Within r2SCAN+U, NaO₁₃Ti₈ [P1] is found to have an electron mass (along b) of 2.9 m_e, an electron mass (at 24° from [1−11]) of 28 m_e and an electron mass (at 17° from [10−1]) of 33 m_e. Within r2SCAN+rVV10, silver(II) fluoride (AgF₂) [Pbcn] is found to have an electron mass (along c) of 2.2 m_e, an electron mass (along b) of 9.4 m_e and an electron mass (along a) of 27 m_e.